anisotropic Eliashberg theory in r2SCAN run on Mo2Tc in I4/mmm finished: superconducting temperature by anisotropic Eliashberg theory in r2SCAN = 16.7 K